Computed values

compound & symmetry & theory & unit cell volume (hexagonal axes, 24 atoms) [Å³] \\
\hline
LuH2I & R-3m & r2SCAN+D3(BJ) & 398.1 \\